Ag2Cr2RhS6 (space group C2/m); DFT (r2SCAN); formation energy -0.63 eV/atom
Ta6PdSn (space group P3); OFR2 (remark: doubtful: it includes the strain energy of another functional's geometry); formation energy -0.07 eV/atom